Simulation summary

- CuMnSnS4 (Imma), at 600 K: DFT-r2SCAN (remark: metallic, and in good metals electrons carry most of the heat; the lattice part leaves out scattering by electrons, so may be too high) lattice thermal conductivity 2.6 W/(m K), isotopically pure lattice thermal conductivity 2.6 W/(m K), lattice thermal conductivity in 100 nm grains 1.8 W/(m K), lattice thermal diffusivity 1.2 mm²/s, isochoric heat capacity 2.10 MJ/(m³ K), heat capacity weighted anharmonic linewidth percent of frequency 5.9
- Ti4SnN2O (P-6m2): DFT-r2SCAN volume 12.0 Å³ per atom
- B-Nb2O5, O-site C (CO), 8f lattice site located at 0.11, 0.45, 0.97: r²SCAN with HSE06 band edges transition level above valence band (+4/+1) 3.09 eV, transition level below conduction band (+4/+1) 0.98 eV
- BaCuN (C2/c): DFT-r2SCAN states at the Fermi level 0.024 per eV per atom
- ScRh6P4 (P-6), Rh-site Ag (AgRh) (11-fold site), on 1 of 18 sublattice sites: optB88-vdW density of states within about 0.4 eV of the Fermi level 0.449 states/eV per atom
- Ba4P2O (Cmce): r²SCAN+rVV10 mean electron mass 0.46 electron masses
- Li3Zn(CO3)(PO4) (P2_1): DFT-r2SCAN electrons per atom (filled shells, Zn 3d) 10, band centre from the valence band top (filled shells, Zn 3d) -4.13 eV, electrons per atom (filled shells, C 2p) 1.4, band centre from the valence band top (filled shells, C 2p) -6.27 eV, electrons per atom (filled shells, P 3p) 1.1, band centre from the valence band top (filled shells, P 3p) -5.28 eV
- YAu2Zn9 (I4_1/amd): DFT-r2SCAN states at Fermi level with spin-orbit coupling 0.23 per eV per atom
- Sr2HfSnO6 (P2_1/c): DFT-r2SCAN electron density of states mass 0.40 m_e, effective density of conduction states at 300 K 6.5e+18 per cm³, distance to the next conduction band 0.13 eV, hole mass 3.1 m_e, hole density of states mass 9.4 m_e, effective density of valence states at 300 K 7.2e+20 per cm³
- ScPd6Pt (P4/mmm): DFT-r2SCAN permittivity at 633 nm (ε1) -0.97, permittivity at 633 nm (ε2) 22
- Ta5Ge (P-3): DFT-r2SCAN density 15.49 g/cm³, energy above competing phases 55 meV/atom, cohesive energy 7.44 eV/atom, states at Fermi level 0.78 per eV per atom
- LiB13C2 (Imma): DFT-r2SCAN mean longitudinal polar phonon 28 meV
- beta-MoB2 (R-3m), Mo-site Pd (PdMo), dopant: Pd, 25%: TM density of states within about 0.4 eV of the Fermi level 0.206 states/eV per atom
- MoTe2O7 (P2_1/c): DFT-r2SCAN net moment 0.00 μB per atom
- CsRbNaAlH6 (F-43m), (001) plane strained biaxially by +1%: DFT-r2SCAN static permittivity 8.5
- Na3AuTe2 (I4_132), +3.6% [111] uniaxial strain, lateral dimensions fixed: DFT-r2SCAN theoretical band gap 2.52 eV